DFT results

[PBE+U] SrNiFeF7 (No. 5): total spin moment = 0.00 μB/formula unit
[r²SCAN] Lu12BeZr10O38(SO4) (Cm): total spin moment = 0.00 μB/formula unit
[PBE+U] KNaMnF4 (No. 123): total spin moment = 0.00 μB/formula unit
[GGA-PBEsol] Cu2MnSnSSe3 (Cm) (remark: other calculations of this phase find no net moment): total spin moment = 4.72 μB/formula unit
[r2SCAN+rVV10] Cs2TlCuF6 (Fm-3m): total spin moment = 0.00 μB/formula unit
[r²SCAN] Li4B3C5 (P-6m2): total spin moment = 0.00 μB/formula unit
[r²SCAN] Sc2Mg3Si3 (No. 193): total spin moment = 0.00 μB/formula unit
[r²SCAN] Nb2TiVO8 (No. 35) (remark: another spin order may be lower): total spin moment = 2.99 μB/formula unit
[r²SCAN] Na2NiBr5 (No. 107) (remark: doubtful: it relaxed to a cell whose proportions differ from the given one's by over 8%; another spin order may be lower): total spin moment = 1.00 μB/formula unit
[HSE] NiC2N2S2 (No. 12) (remark: other calculations of this phase find no net moment): total spin moment = 2.00 μB/formula unit
[GGA-PBEsol] MnFe8Pd3 (No. 47) (remark: another spin order may be lower): total spin moment = 26.28 μB/formula unit
[r²SCAN] Ca2FeAuN (No. 123): total spin moment = 0.00 μB/formula unit
[r2SCAN+U] MgNiGeO4 (No. 62) (remark: the magnetic order is undecided): total spin moment = 2.00 μB/formula unit
[r2SCAN+rVV10] CuInP2S6 (copper indium phosphorus sulfide) (No. 159): total spin moment = 0.00 μB/formula unit
[DD-RSH-CAM] CrCdAlF6 (No. 149) (remark: another spin order may be lower): total spin moment = 3.00 μB/formula unit
[GGA-PBE] Y2MnCoO6 (No. 187) (remark: not the ground state): total spin moment = 5.6 μB/formula unit